First-principles data

Task: estimate the r²SCAN result for Ru₂Lu₃Ge₃ (space group Cmcm).
Answer: cell volume 606.1 Å³ and number of formula units Z 4

Task: estimate the r2SCAN+SOC result for CuPt₅ (space group P4/mmm).
Answer: unit cell volume 88.11 Å³ and number of atoms in the cell 6

Q: What does r2SCAN+rVV10 give for Tb₆Ba₁₀O₁₅I₈ (space group Pmmm)?
A: The cell volume is 1079 Å³, the number of formula units Z is 1 and the volume per atom is 27.67 Å³.

Q: What does LAK give for Al₄InAs₄Sb (space group Cm)?
A: The unit cell volume (20 atoms) is 523.3 Å³.

Q: What does r²SCAN give for CaGa2SiO6 (space group Cc)?
A: The volume of the conventional unit cell (Z = 4) is 449.3 Å³.

Q: What does PBEsol give for Ag (space group Fm-3m)?
A: The unit cell volume is 66.47 Å³ and the number of atoms in the cell is 4.

Task: estimate the MS0 result for Pt₂Ru₅Si₂Ge₂ (space group P3m1).
Answer: volume of the unit cell (Z = 1) 160.0 Å³ and volume per atom 14.55 Å³

Task: estimate the WC result for half-Heusler IrZrAs.
Answer: cell volume V (Z = 4) 227.0 Å³

Q: What does TPSS give for TiPdGe (space group P-6m2)?
A: The unit cell volume is 45.94 Å³ and the number of atoms in the cell is 3.

Q: What does PBE give for Hg₅S₄Te (space group I-4m2)?
A: The volume of the conventional unit cell is 577.0 Å³, the number of formula units Z is 2 and the volume per atom is 28.85 Å³.

Task: estimate the r²SCAN result for Zr₆Hf₅Sc (space group Cmmm).
Answer: unit-cell volume 552.2 Å³ and number of formula units Z 2

Q: What does PBEsol give for PdRb₂AsP (space group P2₁/m)?
A: The unit cell volume is 289.0 Å³ and the number of formula units Z is 2.